Simulation summary

r²SCAN+rVV10 predicts that LiBaAuS<sub>2</sub> (space group P2/c) has an electron mass (at 15° from [101]) of 0.29 m_e, an electron mass (along b) of 0.38 m_e and an electron mass (at 12° from [10−1]) of 1.6 m_e. r²SCAN+rVV10 with HSE06 band edges gives a P<sub>Se</sub> center in bismuth diselenide (BiSe<sub>2</sub>) (space group C2/m) (atomic position 4i: 0.42, 0, 0.04) (remark: further charges may be stable) a transition level above valence band (+3/-1) of 0.47 eV and a transition level below conduction band (+3/-1) of 0.32 eV. r²SCAN+rVV10 gives R-3m MoB2(10-14) on P63mc ZnS(10-10) (remark: this method failed a lab check: work of separation) a work of separation of 1.15 J/m². r²SCAN gives SrBiO<sub>3</sub> (space group C2/m) an elastic constant (C44) of 60.8 GPa, an elastic constant (C55) of 60.0 GPa, an elastic constant (C66) of 30.9 GPa, an elastic constant (C15) of 5.0 GPa, an elastic constant (C25) of -13.1 GPa and an elastic constant (C35) of -19.6 GPa. r²SCAN+U predicts that PaGeMoO<sub>6</sub> (space group P-31c) has an electrons per atom (filled shells, Pa 6d) of 1.5, a band centre from the valence band top (filled shells, Pa 6d) of -4.50 eV, an electrons per atom (filled shells, Pa 5f) of 1.5, a band centre from the valence band top (filled shells, Pa 5f) of -2.78 eV, an electrons per atom (filled shells, Ge 4s) of 0.6 and a band centre from the valence band top (filled shells, Ge 4s) of -8.66 eV. r²SCAN+rVV10 gives Cs<sub>3</sub>Hg<sub>2</sub>CdCl<sub>9</sub> (space group P-3m1) an electrons per atom (filled shells, Cl 3p) of 5.7 and a band centre from the valence band top (filled shells, Cl 3p) of -1.77 eV. HSE06 gives MgTiIrGa (space group F-43m) a calculated smallest direct gap of 1.777 eV. r²SCAN predicts that Ga<sub>8</sub>BiAs<sub>7</sub> (space group F-43m) has a volume of 23.8 Å³ per atom.